Comparing methods with experiment: density

PuOBr (P4/nmm). Calculations give 9.41 g/cm³ with r²SCAN+rVV10, 9.408 g/cm³ with DFT-PBEsol, 8.56 g/cm³ with r²SCAN+U and 8.57 g/cm³ with DFT (r2SCAN). Experiment gives 9.08 g/cm³ (tetragonal) and 9.07 g/cm³ (tetragonal, 293 K).

marrite (AgPbAsS3). Calculations give 5.578 g/cm³ with hybrid DFT (HSE06) and 5.69 g/cm³ with DFT (r2SCAN). Experiment gives 5.822 g/cm³ (marrite, X-ray density).

Na3Bi (P63/mmc). Calculations give 3.99 g/cm³ with r²SCAN+rVV10. Measurements give 3.7 g/cm³ (X-ray density).

α-MnAs (P63/mmc). Calculations give 6.76 g/cm³ with DFT-PBE, 6.21 g/cm³ with DFT (r2SCAN), 6.31 g/cm³ with r²SCAN+rVV10 and 6.81 g/cm³ with OFR2. Measurements give 6.18 g/cm³.

ZnI2 (P-3m1). Calculations give 5.55 g/cm³ with r²SCAN+rVV10, 5.523 g/cm³ with rev-vdW-DF2 and 5.355 g/cm³ with HSE06+D3. Measurements give 4.7 g/cm³ (CdI2 type).

phi-Mn3Al10. Calculations give 3.75 g/cm³ with DFT (r2SCAN). Experiment gives 3.708 g/cm³ (X-ray).

S (R-3). Calculations give 2.38 g/cm³ with HSE06+D3, 2.304 g/cm³ with r²SCAN+D3(BJ), 2.3 g/cm³ with r²SCAN+rVV10, 2.34 g/cm³ with optB86b-vdW, 2.26 g/cm³ with r²SCAN+D4 and 2.33 g/cm³ with rev-vdW-DF2. Measurements give 2.14 g/cm³ (epsilon rhombohedral (S6 rings)).

beta2-Na2UF6. Calculations give 5.784 g/cm³ with DFT-PBEsol and 5.79 g/cm³ with r²SCAN+U. Measurements give 5.74 g/cm³ (β2, hexagonal, X-ray diffraction).

α-ThSi2-type LaGe2. Calculations give 6.458 g/cm³ with DFT-PBE, 6.61 g/cm³ with r²SCAN+rVV10 and 6.52 g/cm³ with DFT (r2SCAN). Experiment gives 7.059 g/cm³ (α-ThSi2 type, pycnometric).

U2Co2Al (P4/mbm). Calculations give 12.61 g/cm³ with DFT-PBEsol and 12.01 g/cm³ with DFT (r2SCAN). Experiment gives 11.85 g/cm³ (U3Si2 type, X-ray density).

WS2 (R3m). Calculations give 8.21 g/cm³ with HSE06+D3 and 7.912 g/cm³ with PBE+D3(BJ). In the lab it is 7.73 g/cm³ (3R).

VOCl (Pmmn). Calculations give 3.477 g/cm³ with r²SCAN+D3(BJ), 3.34 g/cm³ with DFT (r2SCAN), 3.514 g/cm³ with PBE+D3(BJ), 3.502 g/cm³ with rev-vdW-DF2, 3.31 g/cm³ with r²SCAN+U, 3.49 g/cm³ with r²SCAN+rVV10, 3.46 g/cm³ with r²SCAN+U+rVV10 and 3.02 g/cm³ with DFT-PBE. Experiment gives 3.45 g/cm³ (X-ray density), 3340 kg/m³, or 3.34 g/cm³ (298 K) and 3.44 g/cm³ (FeOCl type, 298 K, pycnometer).

YAgTe2 (P-421m). Calculations give 6.27 g/cm³ with DFT (r2SCAN), 6.26 g/cm³ with DFT-PBE, 6.29 g/cm³ with hybrid DFT (HSE06), 6.66 g/cm³ with DFT-PBEsol, 6.55 g/cm³ with HSEsol, 6.27 g/cm³ with r²SCANh, 6.4 g/cm³ with r²SCAN+rVV10 and 6.76 g/cm³ with HSE06+D3. Experiment gives 6.45 g/cm³ (tetragonal, AgGdTe2 type, X-ray).

ZrBe2 (P6/mmm). Calculations give 4.43 g/cm³ with DFT (r2SCAN), 4.44 g/cm³ with DFT-PBE, 4.54 g/cm³ with DFT-PBEsol and 4.45 g/cm³ with r²SCAN+rVV10. In the lab it is 4.429 g/cm³ (X-ray density).

Sn2O(SO4) (P-421c). Calculations give 4.29 g/cm³ with DFT (r2SCAN) and 4.133 g/cm³ with hybrid DFT (HSE06). In the lab it is 4.35 g/cm³ (calculated from X-ray cell).

grossite CaAl4O7. Calculations give 2.94 g/cm³ with r²SCAN0, 2.89 g/cm³ with hybrid DFT (HSE06), 2.89 g/cm³ with DFT-PBEsol, 2.92 g/cm³ with r²SCAN+rVV10, 2.9 g/cm³ with DFT (r2SCAN) and 2.816 g/cm³ with DFT-PBE. Experiment gives 2.9 g/cm³ (monoclinic, theoretical density) and 2.91 g/cm³ (293 K).